Calculated properties

Compound; Symmetry; Functional; Theoretical smallest direct gap including spin–orbit coupling (SOC) [eV]
CdI2-type MgI2; P-3m1; r²SCAN+rVV10; 4.13
orthorhombic BaAu2GeSe4; I222, no. 23; r²SCAN+rVV10; 0.59
rhombohedral Ba2CuReO6; R-3m, no. 166; r2SCAN meta-GGA; 0.77
C8H8INO4S; P-1; r²SCAN+rVV10; 3.62